First-principles data

1. RuTe2 (Pa-3), F on Te's site: r²SCAN with HSE06 band edges (+1/0) charge transition level above the VBM 0.73 eV, (+1/0) charge transition level below the CBM 0.01 eV
2. Ca4As2S (I-42d): GW (G0W0 from r²SCAN) theoretical minimum direct band gap 2.96 eV, Z factor at the valence band edge 0.77, CBM quasiparticle weight Z 0.78, theoretical electronic band gap E$_{g}$ with SOC included 2.90 eV, theoretical minimum direct band gap with spin-orbit coupling 2.90 eV
3. AlTa$_{7}$N$_{8}$ (331) surface (No. 225), outermost layer a half layer of Ta, subsurface 2 N: DFT-r2SCAN WF 4.20 eV
4. Hf3ScN (Cmcm): DFT-PBEsol average volume per atom 18.0 Å3/atom
5. K$_{3}$AuO(110) (Pm-3m)/BaTe(100) (Fm-3m) interface: r²SCAN+rVV10 ideal work of separation 0.626 J m-2, shortest distance across the interface 2.43 Å, interfacial dipole shift -3.45 eV
6. Rb3NdAc2O6 (C2/m): DFT-r2SCAN Ac 5f orbital occupancy per atom 0.5, occupied Ac 5f band centre relative to the VBM -0.93 eV, O 2p orbital occupancy per atom 5.0, occupied O 2p band centre relative to the VBM -0.97 eV
7. Y$_{2}$Cu$_{3}$Zn$_{2}$ (No. 12): DFT-r2SCAN formation energy -0.26 eV per atom
8. dehydrated K-natrolite (K$_{2}$Al$_{2}$Si$_{3}$O$_{10}$): r²SCAN + SOC spin splitting of the valence band 0.00 meV, conduction-band spin splitting 0.00 meV